Crystal & Symmetry & Functional & Result \\
\hline
CdNiGa4O8 & R3m & r2SCAN+U shifted to the HSE06 gap & refractive index at long wavelengths 1.95; electronic permittivity 3.81; refractive index at 589 nm 2.00; birefringence at long wavelengths 0.005; birefringence at 589 nm 0.007; onset of direct absorption at 1 per μm 3.19 eV \\
C11H11NO3 & P-1 & r2SCAN+rVV10 shifted to the HSE06 gap & refractive index at long wavelengths 1.78; electronic permittivity 3.15; refractive index at 589 nm 1.85; birefringence at long wavelengths 0.452; birefringence at 589 nm 0.583; Abbe number 11 \\
monoclinic NaZrVO$_5$ & C2/c & r2SCAN shifted to the HSE06 gap & refractive index at long wavelengths 1.97; electronic permittivity 3.88; refractive index at 589 nm 2.02; birefringence at long wavelengths 0.098; birefringence at 589 nm 0.107; Abbe number 24 \\
rhombohedral KBiCu$_2$Cl$_6$ & R$\bar{3}$ & r2SCAN shifted to the HSE06 gap with spin–orbit coupling & refractive index at long wavelengths 1.98; electronic permittivity 3.93; refractive index at 589 nm 2.16; birefringence at long wavelengths 0.215; birefringence at 589 nm 0.329; onset of direct absorption at 1 per μm 2.72 eV \\
BaSrTeS & R3m & r2SCAN+rVV10 shifted to the HSE06 gap & refractive index at long wavelengths 2.25; electronic permittivity 5.04; refractive index at 589 nm 2.40; birefringence at long wavelengths 0.014; birefringence at 589 nm 0.005; onset of direct absorption at 1 per μm 2.87 eV \\
monoclinic ZnNiGe$_2$O$_6$ & C2/c & r2SCAN+U shifted to the HSE06 gap & refractive index at long wavelengths 1.89; electronic permittivity 3.55; refractive index at 589 nm 1.92; birefringence at long wavelengths 0.032; birefringence at 589 nm 0.033; Abbe number 37 \\
Na2Pd(SO4)2 & P-1 & r2SCAN shifted to the HSE06 gap & refractive index at long wavelengths 1.66; electronic permittivity 2.76; refractive index at 589 nm 1.69; birefringence at long wavelengths 0.177; birefringence at 589 nm 0.210; Abbe number 29 \\
double perovskite Sr$_2$InOsO$_6$ & - & r2SCAN shifted to the HSE06 gap & refractive index at long wavelengths 2.15; electronic permittivity 4.62; refractive index at 589 nm 2.25; birefringence at long wavelengths 0.024; birefringence at 589 nm 0.048; onset of direct absorption at 1 per μm 2.79 eV \\
cubic NiPaF$_6$ & Fm$\bar{3}$m & r2SCAN+U shifted to the HSE06 gap & refractive index at long wavelengths 1.44; electronic permittivity 2.06; refractive index at 589 nm 1.45; Abbe number 70; onset of direct absorption at 1 per μm 5.94 eV; computed onset above band gap 2.65 eV \\
monoclinic Na$_2$SrCdF$_6$ & P2$_1$/c & r2SCAN shifted to the HSE06 gap & refractive index at long wavelengths 1.42; electronic permittivity 2.03; refractive index at 589 nm 1.43; birefringence at long wavelengths 0.008; birefringence at 589 nm 0.008; Abbe number 82 \\
orthorhombic Na$_2$TlBr$_5$ & Cmcm & r2SCAN+rVV10 shifted to the HSE06 gap & refractive index at long wavelengths 2.03; electronic permittivity 4.10; refractive index at 589 nm 2.10; birefringence at long wavelengths 0.321; birefringence at 589 nm 0.204; onset of direct absorption at 1 per μm 1.65 eV \\
AlSe & C2/m & r2SCAN+rVV10 shifted to the HSE06 gap & refractive index at long wavelengths 2.41; electronic permittivity 5.80; refractive index at 589 nm 2.56; birefringence at long wavelengths 0.107; birefringence at 589 nm 0.146; onset of direct absorption at 1 per μm 3.30 eV \\
monoclinic Rb$_2$LiRuBr$_6$ & C2/m & r2SCAN+rVV10 shifted to the HSE06 gap & refractive index at long wavelengths 1.94; electronic permittivity 3.77; refractive index at 589 nm 2.17; birefringence at long wavelengths 0.036; birefringence at 589 nm 0.356; onset of direct absorption at 1 per μm 2.07 eV \\
orthorhombic SrCu$_2$SiS$_4$ & I222 & r2SCAN shifted to the HSE06 gap & refractive index at long wavelengths 2.41; electronic permittivity 5.81; refractive index at 589 nm 2.56; birefringence at long wavelengths 0.096; birefringence at 589 nm 0.088; onset of direct absorption at 1 per μm 2.80 eV \\
Li3Rh3GeO8 & R-3m & r2SCAN shifted to the HSE06 gap & refractive index at long wavelengths 2.24; electronic permittivity 5.00; refractive index at 589 nm 2.32; birefringence at long wavelengths 0.286; birefringence at 589 nm 0.329; Abbe number 18 \\
orthorhombic TeF$_6$ & - & r2SCAN+rVV10 shifted to the HSE06 gap & refractive index at long wavelengths 1.46; electronic permittivity 2.12; refractive index at 589 nm 1.46; birefringence at long wavelengths 0.000; birefringence at 589 nm 0.000; Abbe number 82 \\
CaCo3Si4O12 & P1 & r2SCAN+U shifted to the HSE06 gap & refractive index at long wavelengths 1.74; electronic permittivity 3.02; refractive index at 589 nm 1.76; birefringence at long wavelengths 0.037; birefringence at 589 nm 0.039; Abbe number 55 \\
triclinic C$_{15}$H$_{18}$N$_4$O$_2$ & P$\bar{1}$ & r2SCAN+rVV10 shifted to the HSE06 gap & refractive index at long wavelengths 1.73; electronic permittivity 3.00; refractive index at 589 nm 1.77; birefringence at long wavelengths 0.122; birefringence at 589 nm 0.139; Abbe number 28 \\
KNbB2O6 & Pmn21 & r2SCAN shifted to the HSE06 gap & refractive index at long wavelengths 1.76; electronic permittivity 3.09; refractive index at 589 nm 1.79; birefringence at long wavelengths 0.034; birefringence at 589 nm 0.038; Abbe number 33 \\
monoclinic Al$_3$Pu(BO$_3$)$_4$ & C2 & r2SCAN shifted to the HSE06 gap & refractive index at long wavelengths 1.72; electronic permittivity 2.94; refractive index at 589 nm 1.73; birefringence at long wavelengths 0.058; birefringence at 589 nm 0.060; Abbe number 74 \\
tetragonal NaBa$_4$CuO$_4$(CO$_3$)$_2$ & I$\bar{4}$2m & r2SCAN shifted to the HSE06 gap & refractive index at long wavelengths 1.84; electronic permittivity 3.40; refractive index at 589 nm 1.89; birefringence at long wavelengths 0.075; birefringence at 589 nm 0.106; Abbe number 25 \\
monoclinic C$_{13}$H$_{16}$FNO & P2$_1$ & r2SCAN+rVV10 shifted to the HSE06 gap & refractive index at long wavelengths 1.70; electronic permittivity 2.88; refractive index at 589 nm 1.73; birefringence at long wavelengths 0.146; birefringence at 589 nm 0.160; Abbe number 30 \\
orthorhombic Mn$_2$SiO$_5$ & Pnnm & r2SCAN+U shifted to the HSE06 gap & refractive index at long wavelengths 1.92; electronic permittivity 3.70; refractive index at 589 nm 2.01; birefringence at long wavelengths 0.133; birefringence at 589 nm 0.149; Abbe number 11 \\
rhombohedral MnSnO$_3$ & R$\bar{3}$c & r2SCAN+U shifted to the HSE06 gap & refractive index at long wavelengths 2.00; electronic permittivity 3.99; refractive index at 589 nm 2.05; birefringence at long wavelengths 0.044; birefringence at 589 nm 0.055; onset of direct absorption at 1 per μm 2.86 eV \\
rhombohedral Bi$_2$CdPtO$_6$ & R3 & r2SCAN shifted to the HSE06 gap & refractive index at long wavelengths 2.54; electronic permittivity 6.45; refractive index at 589 nm 2.76; birefringence at long wavelengths 0.065; birefringence at 589 nm 0.093; onset of direct absorption at 1 per μm 2.23 eV \\
rhombohedral Li$_3$Cr$_3$SiO$_8$ & R$\bar{3}$m & r2SCAN+U shifted to the HSE06 gap & refractive index at long wavelengths 1.93; electronic permittivity 3.73; refractive index at 589 nm 1.96; birefringence at long wavelengths 0.174; birefringence at 589 nm 0.190; Abbe number 39 \\
NaTl2InCl6 & P21/c & r2SCAN+rVV10 shifted to the HSE06 gap & refractive index at long wavelengths 1.90; electronic permittivity 3.60; refractive index at 589 nm 1.94; birefringence at long wavelengths 0.007; birefringence at 589 nm 0.008; Abbe number 28 \\
monoclinic K$_3$BiCl$_6$ & P2$_1$/c & r2SCAN+rVV10 shifted to the HSE06 gap & refractive index at long wavelengths 1.76; electronic permittivity 3.09; refractive index at 589 nm 1.80; birefringence at long wavelengths 0.007; birefringence at 589 nm 0.008; Abbe number 25 \\
rhombohedral K$_2$HfTe$_3$O$_{12}$ & R$\bar{3}$m & r2SCAN shifted to the HSE06 gap & refractive index at long wavelengths 1.80; electronic permittivity 3.24; refractive index at 589 nm 1.83; birefringence at long wavelengths 0.040; birefringence at 589 nm 0.046; Abbe number 33 \\
monoclinic Ba$_3$Ga$_2$Te$_6$ & C2/c & r2SCAN+rVV10 shifted to the HSE06 gap & refractive index at long wavelengths 2.66; electronic permittivity 7.06; refractive index at 589 nm 3.02; birefringence at long wavelengths 0.066; birefringence at 589 nm 0.089; onset of direct absorption at 1 per μm 2.32 eV \\
monoclinic K$_3$Cm(AsO$_4$)$_2$ & P2$_1$/m & r2SCAN shifted to the HSE06 gap & refractive index at long wavelengths 1.70; electronic permittivity 2.90; refractive index at 589 nm 1.72; birefringence at long wavelengths 0.012; birefringence at 589 nm 0.012; Abbe number 55 \\
tetragonal TbSb$_2$O$_4$Cl & P4/mmm & r2SCAN shifted to the HSE06 gap & refractive index at long wavelengths 2.31; electronic permittivity 5.34; refractive index at 589 nm 2.44; birefringence at long wavelengths 0.105; birefringence at 589 nm 0.063; onset of direct absorption at 1 per μm 2.49 eV \\